With r2SCAN+rVV10, we obtain for NaAgPuBr6 (space group P-31c, no. 163) a nearest neighbours (Pu–Br) of 2.76 Å, a nearest neighbours (Ag–Br) of 2.84 Å and a nearest neighbours (Na–Br) of 2.91 Å. Calculations on the (001) surface of Y4ZrN5 (space group I4/m) (ending in Y4ZrN5 over Y4ZrN5) with r2SCAN yield a tensile surface stress averaged over directions of 2.4 N/m.